Simulation summary

Compound & Space group & Method & Remark & Result \\
\hline
CsGdS$_2$ & R$\bar{3}$m, rhombohedral & r2SCAN+rVV10 & - & volume of the conventional unit cell (hexagonal axes, 12 atoms) 351.6 Å³ \\
Sr3N2 & Ia-3 & r²SCAN & - & volume of the conventional unit cell (Z = 16) 1842 Å³; volume per atom 23.02 Å³ \\
Ga$_2$O$_7$Si$_2$ & Fd$\bar{3}$m, cubic & OFR2 & - & unit cell volume (Z = 8) 762.1 Å³; volume per atom 8.660 Å³ \\
AlCd$_2$LiTe$_4$ & I$\bar{4}$2m, tetragonal & r²SCAN & - & cell volume V 520.6 Å³; number of formula units Z 2 \\
GeSi$_3$Ti$_4$ & P2/m, monoclinic & MACE-MPA-0 (machine-learned potential) & doubtful & cell volume V 119.4 Å³; number of formula units Z 1 \\
LaNiSb & P6$_3$/mmc, hexagonal & GGA-PBEsol & - & unit cell volume (Z = 2) 137.6 Å³; volume per atom 22.94 Å³ \\
Bi$_2$SSc$_3$ & Immm, orthorhombic & GGA-PBEsol & - & cell volume (12 atoms) 276.5 Å³ \\
CuIn$_2$Mg & Cmcm, orthorhombic & r2SCAN+rVV10 & - & conventional cell volume 317.1 Å³; number of formula units Z 4 \\